Calculated properties

tetragonal MnMo₇ (P4/mmm, #123); WC (remark: another spin order may be lower); total magnetic moment: 1.22 μB/formula unit
rhombohedral BaFe₂P₂O₈ (R-3, #148); HSE06 hybrid DFT (remark: other calculations of this phase find no net moment); net moment: 8.00 μB/formula unit
tetragonal Fe₂HfF₈ (I-42m, #121); HISS (remark: other calculations of this phase find no net moment); net magnetic moment: 8.00 μB per formula unit
hexagonal Rb₄ZnSbCl₃ (P6₃/mmc, #194); HSE06 hybrid DFT; net moment: 0.00 μB/formula unit